Simulation summary

tetragonal intermetallic LaFeZnAl2 [#123] by r2SCAN meta-GGA -> maximum spin moment within an atomic sphere 1.78 μB
rhombohedral Cm6OsO12 [#148] by r2SCAN meta-GGA -> maximum spin moment within an atomic sphere 6.21 μB